First-principles data

Q: What does r2SCAN give for Mn_Ti (site 2 of 3) in Ti5Ru6Zn intermetallic [C2/m] (sublattice concentration 1/10)?
A: The substitution energy is 1.49 eV.